Task: estimate the HSE06 + SOC result for holes in BeZn₃Se₄ [#121].
Answer: 900 K Seebeck coefficient when doped to 1e+18 carriers per cubic centimeter 667 μV/K, 900 K Seebeck coefficient when doped to 1e+19 carriers per cubic centimeter 470 μV/K, 900 K Seebeck coefficient when doped to 1e+20 carriers per cubic centimeter 278 μV/K and 900 K Seebeck coefficient when doped to 1e+21 carriers per cubic centimeter 126 μV/K

Q: What does HSE06 + SOC give for electrons in Cu2InGaO4 [P-3m1]?
A: The 900 K Seebeck coefficient when doped to 1e+18 carriers per cubic centimeter is -533 μV/K, the 900 K Seebeck coefficient when doped to 1e+19 carriers per cubic centimeter is -336 μV/K and the 900 K Seebeck coefficient when doped to 1e+20 carriers per cubic centimeter is -154 μV/K.